First-principles data

Hf4GeC2 [Cmcm]
functional: r2SCAN meta-GGA
number of interstitial electrons per formula unit: 0.04

As1 Sc3 [I-4]
functional: r2SCAN meta-GGA
number of interstitial electrons per formula unit: 0.02

Sc2Zr2Zn [I4/mmm]
functional: r2SCAN meta-GGA
number of interstitial electrons per formula unit: 0.03

Ca6 Ir1 Mg2 [Fm-3m]
functional: r2SCAN meta-GGA
number of interstitial electrons per formula unit: 0.74

Ca2 La1 Y1 [P4mm]
functional: r2SCAN meta-GGA
number of interstitial electrons per formula unit: 0.14

Sc4RhZn [F-43m]
functional: r2SCAN meta-GGA
number of interstitial electrons per formula unit: 0.36

Mg9 Sc2 Y1 [R-3m]
functional: r2SCAN meta-GGA
number of interstitial electrons per formula unit: 8.12

CaY2Co [P4/mmm]
functional: r2SCAN meta-GGA
number of interstitial electrons per formula unit: 0.13